{"formula": "YScGe2O7", "sg": "C2", "xc": "r2SCAN meta-GGA", "mean atoms-in-molecules (AIM) basin volume for Y [Å3]": 13.0, "mean atoms-in-molecules (AIM) basin volume for Sc [Å3]": 8.7, "mean atoms-in-molecules (AIM) basin volume for Ge [Å3]": 7.6, "mean atoms-in-molecules (AIM) basin volume for O [Å3]": 15.3}
{"formula": "a-Sn0.58Al0.21In0.21O1.79", "xc": "r2SCAN with HSE06's shift", "remark": "a learned potential made the glass", "refractive index n at λ = 633 nm": 2.006}
{"formula": "sphalerite-type cadmium(II) selenide", "case": "N-for-Se substitution, in the growth that favours it most", "xc": "r2SCAN+rVV10 with HSE06 band edges", "remark": "further charges may be stable", "energy of formation for net charge +3 with the electron chemical potential at the VBM [eV]": 4.15, "energy of formation for net charge +2 with the electron chemical potential at the VBM [eV]": 3.86, "energy of formation for net charge +1 with the electron chemical potential at the VBM [eV]": 3.98, "energy of formation for net charge 0 with the electron chemical potential at the VBM [eV]": 3.68, "energy of formation for net charge -1 with the electron chemical potential at the VBM [eV]": 3.80}
{"formula": "ordered Hg0.5Cd0.5S (10-14) surface", "sg": "R3m, rhombohedral", "case": "a half-occupied layer of HgCd termination above 2 S, from the bulk band edges", "xc": "r2SCAN+rVV10", "VBM depth below vacuum [eV]": 5.67}
{"formula": "InZrSe2", "sg": "P-3m1", "xc": "r2SCAN+rVV10", "mean imaginary part of the interband dielectric function from 800 to 2500 nm": 10}
{"formula": "Ge1 V7 (111) surface", "sg": "Pm-3, cubic", "case": "a half-occupied layer of V termination above 3 V", "xc": "r2SCAN meta-GGA", "tensile surface stress τ averaged over in-plane directions [N/m]": 1.6}
{"formula": "C1 Co2 Ge2 Sc2", "sg": "C2/m, monoclinic", "xc": "r2SCAN meta-GGA", "mean atoms-in-molecules (AIM) basin volume for Sc [Å3]": 10.9, "mean atoms-in-molecules (AIM) basin volume for Co [Å3]": 12.7, "mean atoms-in-molecules (AIM) basin volume for Ge [Å3]": 19.9, "mean atoms-in-molecules (AIM) basin volume for C [Å3]": 12.6}
{"formula": "Ir1 Mg2 Rh9", "sg": "P4/mmm, tetragonal", "xc": "r2SCAN meta-GGA", "interband contribution to ε_2 at 3 eV": 15, "interband contribution to ε_2 at 5 eV": 5.1}
{"formula": "Sb2 Sn4 Zr3 (131) surface", "sg": "C2, monoclinic", "xc": "r2SCAN meta-GGA", "surface energy σ [J m⁻²]": 0.99}
{"formula": "Br4 Cs1 Cu2 Tl1", "sg": "I222, orthorhombic", "case": "on the lattice of CsTlCu2Cl4", "xc": "DFT (PBEsol)", "theoretical VBM–CBM gap [eV]": 2.29}
{"formula": "SrSi2", "sg": "P4332", "xc": "r2SCAN meta-GGA", "rate of change of the top mode's frequency with pressure [cm-1/GPa]": 11.2, "γ_i of the highest-frequency mode": 1.74, "minimum Grüneisen coefficient of vibrational modes with wavenumbers of at least 50 cm-1": 0.62, "bulk modulus of elasticity [GPa]": 63, "expt.": "bulk modulus = 50.3 GPa (SrSi2 type)"}
{"formula": "Au2 Mg1 Mn1 N2 Ni4", "sg": "I4/mmm, tetragonal", "xc": "DFT (PBEsol)", "remark": "not the ground state", "frequency of the lowest Γ-point optical mode (negative values denote imaginary frequencies) [cm-1]": 60.09}
{"formula": "I4/m XeIF7(001) on I-4 Cu2ZnSnS4(001)", "xc": "r2SCAN+rVV10", "work of separation (WoS) [J m⁻²]": 0.794, "smallest cross-interface atomic separation [Å]": 1.84, "interfacial dipole [eV]": 3.66}
{"formula": "Au1 Ga1 Se2", "sg": "P4_2/m, tetragonal", "xc": "r2SCAN+rVV10", "energy spacing of the two uppermost valence bands [eV]": 0.41}
{"formula": "full-Heusler Ni2MnGe", "xc": "r2SCAN+SOC", "spin-only saturation magnetization μ₀M_s [T]": 1.06}
{"formula": "Ca1 Cu1 Ge2 Ru1", "sg": "I-4m2, tetragonal", "xc": "DFT (PBEsol)", "second-order elastic constant C33 [GPa]": 151.3, "second-order elastic constant C44 [GPa]": 56.70, "VRH Poisson's ratio": 0.308, "aggregate compressional wave velocity V_P [km/s]": 4.870, "transverse wave speed c_T in a polycrystalline solid [km/s]": 2.564, "Debye temperature from elastic constants [K]": 330.6}
{"formula": "Cu2CrGeSe4", "sg": "I-42m", "case": "+3% biaxial strain in the (001) plane", "xc": "PBEsol+DMFT", "largest paramagnetic-state d-shell local moment at long times [Bohr magnetons]": 4.315, "largest unscreened (instantaneous) d-shell local moment [Bohr magnetons]": 4.401}
{"formula": "As1 Au1 Se1", "sg": "Cm, monoclinic", "xc": "r2SCAN+rVV10", "mean onsite force constant of the gold atoms [N/m]": 157, "mean onsite force constant of the arsenic atoms [N/m]": 137, "mean onsite force constant of the selenium atoms [N/m]": 122}
{"formula": "Ba1 Cl6 Pu1", "sg": "R-3, rhombohedral", "xc": "r2SCAN+U", "E_above_hull [meV per atom]": 24, "density [g/cc]": 3.71}
{"formula": "BaCuSbSe3", "sg": "P21/m", "xc": "HISS", "average electron effective mass [mₑ]": 0.28}
{"formula": "Co2AuCu", "sg": "P4/mmm", "xc": "TPSS", "N(E) within ~0.2 eV of E_F [states/eV per atom]": 0.842, "avg. Fermi velocity v_F [10⁵ m/s]": 2.942, "DOS spin polarization near E_F [%]": -68.92, "largest on-site spin moment [Bohr magnetons]": 1.798}
{"formula": "Heusler Ni2ZrGa", "xc": "r2SCAN meta-GGA", "median phonon energy weighted by contribution to the resistivity at 77 K [meV]": 5.0}
{"formula": "anti-Ruddlesden-Popper Sr4P2O", "sg": "I4/mmm", "case": "holes", "xc": "r2SCAN+SOC", "largest ratio of power factor to scattering time at 300 K [×10¹⁰ W/(m K² s)]": 14, "largest ratio of power factor to scattering time at 600 K [×10¹⁰ W/(m K² s)]": 35, "largest ratio of power factor to scattering time at 900 K [×10¹⁰ W/(m K² s)]": 50}
{"formula": "ordered HfSn0.5Ge0.5O4", "sg": "Pm, monoclinic", "case": "F-for-O substitution (site 5 of 8), 1 in 16", "xc": "r2SCAN meta-GGA", "a-axis length [Å]": 4.746, "lattice constant b [Å]": 3.176, "c lattice constant [Å]": 9.497, "⟨d⟩ from the doped site to its 3 NNs [Å]": 2.232, "volumetric strain based on volume per atom [%]": 2.611}
{"formula": "In2AsP(001) contacted by scandium monosilicide", "xc": "r2SCAN meta-GGA", "specific interfacial energy [J m⁻²]": -0.94}
{"formula": "ordered Hf0.5Zr1.5BiAs", "sg": "P3m1, trigonal", "xc": "r2SCAN meta-GGA", "L* (CIELAB colour)": 73, "CIELAB a*": 3, "colour coordinate b*": -4, "CIELAB chroma": 5}
{"formula": "Ni5 P1 Pt6", "sg": "Immm, orthorhombic", "xc": "r2SCAN meta-GGA", "net spin moment [Bohr magnetons per atom]": 0.48}
{"formula": "Be1 Mg1 Te6 Zn4", "sg": "P3m1, trigonal", "xc": "LAK", "average electron effective mass [mₑ]": 0.15}
{"formula": "Nb4AlC3", "sg": "P63/mmc", "xc": "r2SCAN+rVV10", "volume per atom [Å³ per atom]": 12.9}
{"formula": "As2 Ca1 Si1", "sg": "I-42d, tetragonal", "xc": "r2SCAN meta-GGA", "frequency of the most intense IR-active phonon [cm-1]": 413, "maximum IR mode intensity [km/mol]": 567, "infrared intensity sum [km/mol]": 1537, "maximum polar-mode LO frequency ω_LO [cm-1]": 438}
{"formula": "YTi2Al20", "sg": "Fd-3m", "xc": "r2SCAN meta-GGA", "volume per atom [Å³ per atom]": 16.8}
{"formula": "Cu4 Rh1 Ta1", "sg": "F-43m, cubic", "xc": "r2SCAN meta-GGA", "volume per atom [Å³ per atom]": 12.6}